{"compound": "KSm2NiO5", "space_group": "Pnma", "method": "r2SCAN+U", "average volume per atom [Å³ per atom]": 14.0}